[PET-OMat-S (machine-learned potential)] Sn2GeSi [Pmm2]: conventional cell volume = 115.4 Å³, number of formula units Z = 1
[DFT (r2SCAN)] YAgPb2 [P4/mmm]: conventional cell volume (Z = 1) = 101.2 Å³